monoclinic CdMg$_{2}$Zn$_{2}$Te$_{5}$ (space group Pm, no. 6) by PET-OMat-S (machine-learned potential) → unit cell volume 657.5 Å³, number of formula units Z 2
tetragonal Ca$_{2}$PbH (space group P4/nmm, no. 129) by DFT-LDA → unit cell volume (Z = 2) 176.6 Å³
cubic Y$_{6}$Al$_{2}$O (space group Fm$\bar{3}$m, no. 225) by DFT (PBEsol) → cell volume 844.0 Å³, number of atoms in the cell 36, volume per atom 23.44 Å³
trigonal AuSb$_{4}$Te$_{7}$ (space group P$\bar{3}$m1, no. 164) by r²SCAN+rVV10 → volume of the conventional unit cell 371.8 Å³, number of formula units Z 1
hexagonal Ba$_{2}$Mn$_{2}$Sb$_{2}$O (space group P6$_{3}$/mmc, no. 194) by DFT (PBE) → unit cell volume (14 atoms) 382.9 Å³, volume per atom 27.35 Å³
orthorhombic PtPdSi$_{2}$ (space group Pmc2$_{1}$, no. 26) by DFT-LDA → unit cell volume 116.4 Å³, number of formula units Z 2
Co2Al2Ge (space group P-3m1) by r2SCAN meta-GGA → unit cell volume (5 atoms) 65.99 Å³, volume per atom 13.20 Å³
tetragonal TaTi$_{5}$Rh$_{2}$ (space group P$\bar{4}$m2, no. 115) by MACE-MPA-0 (machine-learned potential) → volume of the conventional unit cell 126.4 Å³, number of atoms in the cell 8
monoclinic W$_{4}$FeNiB$_{4}$ (space group C2/m, no. 12) by revPBE → unit cell volume 210.5 Å³, number of formula units Z 2
triclinic FeV$_{16}$Si$_{7}$O$_{56}$ (space group P$\bar{1}$, no. 2) by r2SCAN meta-GGA → conventional cell volume 1073 Å³, number of atoms in the cell 80, volume per atom 13.41 Å³
triclinic Bi$_{3}$SbGe$_{2}$O$_{10}$ (space group P1, no. 1) by DFT (PBEsol) → unit cell volume 229.0 Å³, number of atoms in the cell 16
tetragonal Pt$_{2}$Pd (space group I4/mmm, no. 139) by EAM (force field) → cell volume V (Z = 2) 89.22 Å³
monoclinic TlAsTe$_{2}$ (space group P2/c, no. 13) by r2SCAN meta-GGA → unit cell volume (Z = 2) 255.9 Å³
orthorhombic Hf$_{3}$TiO$_{8}$ (space group Immm, no. 71) by PET-OMat-S (machine-learned potential) → unit-cell volume (24 atoms) 292.7 Å³
GdY2As2 (space group Immm) by r2SCAN meta-GGA → conventional cell volume (10 atoms) 282.5 Å³
monoclinic Zr$_{2}$Ta$_{3}$Ge$_{4}$ (space group P2$_{1}$/c, no. 14) by r2SCAN meta-GGA → unit-cell volume 313.1 Å³, number of formula units Z 2